Calculated properties

GW (G₀W₀@r2SCAN) predicts that C10H12Br2CuN4O2 [P-1] (at 2 GPa) has a calculated band gap of 3.05 eV.